Computed values

tetragonal Zn₂GeSe₄ in I-42m, #121 by r2SCAN -> static k value 9.5
tetragonal MgPd₆Bi in P4/mmm, #123 by PBEsol + SOC -> resistivity temperature coefficient α at 300 K 0.35 % per K, specific electrical resistance at 77 K 5.0 uOhm cm, 300 K resistivity of a 8 nm line along the most conductive of the three axes 42 uOhm cm, current-weighted carrier mean free path ℓ (300 K) 9.4 nm, Drude momentum relaxation time at 300 K 16 fs, electronic contribution to the thermal conductivity at 300 K (Wiedemann–Franz law) 29 W/m·K
zinc-blende InSb in F-43m by OFR2 -> relative energy E_rel (reference: C2/m structure) -285.2 meV atom⁻¹
Au4Zn4Sn in I4/m by r2SCAN -> principal EFG component V_zz at the Zn site 1.85 ×10²¹ V/m², asymmetry parameter η of the Zn EFG tensor 0.22, modulus of the zinc nuclear quadrupole coupling e²Qq/h 5.46 MHz, position of the highest-frequency peak in the zinc NQR spectrum 1.62 MHz, asymmetry parameter η of the Sn EFG tensor 0.00
P-3m1 CaZn2As2(0001) on R-3c Al2O3(0001) by r2SCAN+rVV10 -> interface separation energy 1.06 J/m², minimum distance across the interface d_min 2.05 angstrom, interface dipole (ID) 0.290 eV
CuNbO3 in P21/c, C on O's site, site 4e at 0.05 0.06 0.81, in the growth that favours it most by r2SCAN with HSE06 band edges -> defect formation energy of the +2 charge state for E_F at the valence band edge 4.62 eV, defect formation energy of the +1 charge state for E_F at the valence band edge 5.64 eV, defect formation energy of the 0 charge state for E_F at the valence band edge 5.59 eV, defect formation energy of the -1 charge state for E_F at the valence band edge 6.81 eV, defect formation energy of the -2 charge state for E_F at the valence band edge 8.23 eV
BaBi3 in C2/m by r2SCAN+rVV10 -> atomic volume 37.2 Å³ per atom
tetragonal RuLiZn₂ in P4/mmm, #123 by r2SCAN+SOC (remark: doubtful) -> mean carrier speed at the Fermi energy 5.179 10⁵ m/s
orthorhombic V₁₅Au in Pmmm, #47 by r2SCAN -> V 3d orbital occupancy per atom 4.0, centre of gravity of the occupied V 3d states with respect to the Fermi energy -1.41 eV, Au 5d orbital occupancy per atom 9.4, centre of gravity of the occupied Au 5d states with respect to the Fermi energy -6.16 eV
Rb2Ag2SnTe4 in Fmm2 by r2SCAN+rVV10 -> atomic volume 33.2 Å³ per atom
4H-SiC in P6₃mc, #186, (11-20) in-plane biaxial strain of -0.5% by DD-r2SCANH -> calculated minimum direct energy gap 4.684 eV; vs measured: unstrained SiC (3C, F-43m): smallest direct gap 6.0 eV (298 K)
triclinic C₃H₈Cl₅N₂NaO₂Os in P-1, #2, (101) slab, outermost layer H, subsurface O, from the bulk band edges by r2SCAN+rVV10 -> valence band maximum below the vacuum level 5.69 eV